Calculated properties

Nb2SiTe4 [P-1]; r²SCAN+rVV10; monolayer electron affinity 4.24 eV; layer height h from lowest to highest nucleus 3.76 angstrom; bulk interlayer spacing 7.18 angstrom; shortest distance between atoms in adjacent layers 3.90 angstrom
ScIBr2 [C2/m]; r²SCAN+rVV10; monolayer electron affinity 4.11 eV; layer height h from lowest to highest nucleus 3.40 angstrom; bulk interlayer spacing 6.48 angstrom; shortest distance between atoms in adjacent layers 3.93 angstrom
SrBi2Se4 (strontium bismuth selenide) [R-3m]; r²SCAN+rVV10; monolayer electron affinity 4.88 eV; layer height h from lowest to highest nucleus 10.62 angstrom; layer strain upon isolation from the bulk -0.3 %; bulk interlayer spacing 13.36 angstrom; shortest distance between atoms in adjacent layers 3.70 angstrom
Sn2Sb2Se5 [P-3m1]; r²SCAN+rVV10; monolayer electron affinity 4.81 eV; layer height h from lowest to highest nucleus 13.85 angstrom; layer strain upon isolation from the bulk -0.2 %; bulk interlayer spacing 16.60 angstrom; shortest distance between atoms in adjacent layers 3.65 angstrom
C14H16MnN2O6 [P21/c]; r²SCAN+rVV10; monolayer electron affinity 1.86 eV; monolayer total magnetic moment 5 μB per formula unit; layer height h from lowest to highest nucleus 6.62 angstrom; bulk interlayer spacing 5.55 angstrom; shortest distance between atoms in adjacent layers 1.70 angstrom
MgSb2Te4 [R-3m]; r²SCAN+rVV10; monolayer electron affinity 3.93 eV; layer height h from lowest to highest nucleus 10.71 angstrom; layer strain upon isolation from the bulk -0.3 %; bulk interlayer spacing 13.75 angstrom; shortest distance between atoms in adjacent layers 3.94 angstrom
ThTe2Br2 [C2/m]; r²SCAN+rVV10; monolayer electron affinity 4.11 eV; layer height h from lowest to highest nucleus 4.96 angstrom; layer strain upon isolation from the bulk 0.0 %; bulk interlayer spacing 6.88 angstrom; shortest distance between atoms in adjacent layers 3.40 angstrom